DFT results

[r²SCAN] NiCo₃Ti₂ in No. 166: ω_p = 3.57 eV, rms Fermi velocity ⟨v_F²⟩^(1/2) = 2.66 ×10⁵ m/s, λ × ρ_0 = 11.5 ×10⁻¹⁶ Ω m², minimum plasma energy ħω_p = 3.54 eV, maximum plasma frequency = 3.63 eV, product of bulk resistivity and mean free path (ρ_0λ) along the optimal axis = 11.0 ×10⁻¹⁶ Ω m²